Simulation summary

According to r2SCAN, Ti2IrAl3 intermetallic (space group P6_3/mmc) has an E_f of -0.71 eV per atom.
At the r2SCAN level, scandium ruthenium zinc hydride (ScRuZnH6) (space group F-43m) shows an E_f of -0.24 eV per atom.